Computed values

HSE06 with spin–orbit coupling run on CeSiO₄ in I4₁/amd, holes finished: thermopower S with 1e+18 carriers/cm³ at 900 K = 851 μV/K, thermopower S with 1e+19 carriers/cm³ at 900 K = 652 μV/K, thermopower S with 1e+20 carriers/cm³ at 900 K = 454 μV/K, thermopower S with 1e+21 carriers/cm³ at 900 K = 257 μV/K
HSE06 with spin–orbit coupling run on LiTcO₄·3H₂O in P6₃mc, n-type carriers (remark: The electrons are so heavy that they may hop rather than move in bands, which the calculation assumes) finished: thermopower S with 1e+18 carriers/cm³ at 900 K = -904 μV/K, thermopower S with 1e+19 carriers/cm³ at 900 K = -706 μV/K, thermopower S with 1e+20 carriers/cm³ at 900 K = -507 μV/K, thermopower S with 1e+21 carriers/cm³ at 900 K = -307 μV/K
r2SCAN with spin–orbit coupling run on tin telluride (Sn₂Te₅) in C2/m, n-type carriers (remark: The undoped crystal's own electrons and holes change the coefficient by 10 μV/K or more up to 10¹⁸ per cm³ at 300 K, up to 10¹⁹ at 600 K and up to 10²⁰ at 900 K, and the second set's often at heavier doping and lower temperature too. Those values, of which some even have their sign reversed, hang on the gap, and on giving electrons and holes the same relaxation time. r2SCAN usually makes a gap too narrow. HSE06 gives these bands a gap of 0.32 eV) finished: thermopower S with 1e+18 carriers/cm³ at 900 K = 44 μV/K, thermopower S with 1e+19 carriers/cm³ at 900 K = -57 μV/K, thermopower S with 1e+20 carriers/cm³ at 900 K = -215 μV/K, thermopower S with 1e+21 carriers/cm³ at 900 K = -112 μV/K
HSE06 with spin–orbit coupling run on γ-SeO₂, n-type carriers finished: thermopower S with 1e+18 carriers/cm³ at 900 K = -698 μV/K, thermopower S with 1e+19 carriers/cm³ at 900 K = -500 μV/K, thermopower S with 1e+20 carriers/cm³ at 900 K = -304 μV/K, thermopower S with 1e+21 carriers/cm³ at 900 K = -124 μV/K
r2SCAN with spin–orbit coupling run on RbBO₂ in R-3c, n-type carriers finished: thermopower S with 1e+18 carriers/cm³ at 900 K = -559 μV/K, thermopower S with 1e+19 carriers/cm³ at 900 K = -362 μV/K, thermopower S with 1e+20 carriers/cm³ at 900 K = -176 μV/K
HSE06 with spin–orbit coupling run on Mg2HgS3 in Fdd2, electrons finished: thermopower S with 1e+18 carriers/cm³ at 900 K = -466 μV/K, thermopower S with 1e+19 carriers/cm³ at 900 K = -272 μV/K, thermopower S with 1e+20 carriers/cm³ at 900 K = -108 μV/K
HSE06 with spin–orbit coupling run on Zr2TiNi4Sb4 in I-42m, holes finished: thermopower S with 1e+18 carriers/cm³ at 900 K = 45 μV/K, thermopower S with 1e+19 carriers/cm³ at 900 K = 390 μV/K, thermopower S with 1e+20 carriers/cm³ at 900 K = 289 μV/K, thermopower S with 1e+21 carriers/cm³ at 900 K = 139 μV/K
HSE06 with spin–orbit coupling run on elpasolite YNaCs₂Cl₆, holes finished: thermopower S with 1e+18 carriers/cm³ at 900 K = 827 μV/K, thermopower S with 1e+19 carriers/cm³ at 900 K = 629 μV/K, thermopower S with 1e+20 carriers/cm³ at 900 K = 430 μV/K, thermopower S with 1e+21 carriers/cm³ at 900 K = 233 μV/K
r2SCAN with spin–orbit coupling run on antiperovskite Sr3PbO in Pm-3m, electrons (remark: The undoped crystal's own electrons and holes change the coefficient by 10 μV/K or more up to 10¹⁹ per cm³ at 300 K, up to 10²⁰ at 600 K and up to 10²⁰ at 900 K, and the second set's often at heavier doping and lower temperature too. Those values, of which some even have their sign reversed, hang on the gap, and on giving electrons and holes the same relaxation time. r2SCAN usually makes a gap too narrow. HSE06 gives these bands a gap of 0.02 eV) finished: thermopower S with 1e+18 carriers/cm³ at 900 K = 29 μV/K, thermopower S with 1e+19 carriers/cm³ at 900 K = 6 μV/K, thermopower S with 1e+20 carriers/cm³ at 900 K = -115 μV/K, thermopower S with 1e+21 carriers/cm³ at 900 K = -72 μV/K
HSE06 with spin–orbit coupling run on cubic SnO₂ in Pa-3, holes finished: thermopower S with 1e+18 carriers/cm³ at 900 K = 889 μV/K, thermopower S with 1e+19 carriers/cm³ at 900 K = 691 μV/K, thermopower S with 1e+20 carriers/cm³ at 900 K = 492 μV/K, thermopower S with 1e+21 carriers/cm³ at 900 K = 294 μV/K
r2SCAN with spin–orbit coupling run on monoclinic GeP in C2/m, holes (remark: The undoped crystal's own electrons and holes change the coefficient by 10 μV/K or more up to 10¹⁹ per cm³ at 900 K, and the second set's often at heavier doping and lower temperature too. Those values hang on the gap, and on giving electrons and holes the same relaxation time. r2SCAN usually makes a gap too narrow. HSE06 gives these bands a gap of 1.10 eV) finished: thermopower S with 1e+18 carriers/cm³ at 900 K = 180 μV/K, thermopower S with 1e+19 carriers/cm³ at 900 K = 385 μV/K, thermopower S with 1e+20 carriers/cm³ at 900 K = 210 μV/K, thermopower S with 1e+21 carriers/cm³ at 900 K = 58 μV/K
HSE06 with spin–orbit coupling run on monazite-type CrSrO₄, n-type carriers (remark: The electrons are so heavy that they may hop rather than move in bands, which the calculation assumes) finished: thermopower S with 1e+18 carriers/cm³ at 900 K = -878 μV/K, thermopower S with 1e+19 carriers/cm³ at 900 K = -680 μV/K, thermopower S with 1e+20 carriers/cm³ at 900 K = -482 μV/K, thermopower S with 1e+21 carriers/cm³ at 900 K = -282 μV/K